First-principles data

| compound | symmetry | system | functional | phonon thermal conductivity in the a direction inside one 100 nm grain [W/m-K] | lattice thermal conductivity κL of an individual 100 nm crystallite along the b axis [W/m-K] | κL along c in a single 100 nm grain [W/m-K] |
|---|---|---|---|---|---|---|
| Ba3Te2O9 | P63/mmc | T = 300 K | r2SCAN | 1.7 | 1.7 | 1.9 |
| RhF4 | Fdd2 | T = 300 K | r2SCAN | 3.5 | 4.5 | 2.0 |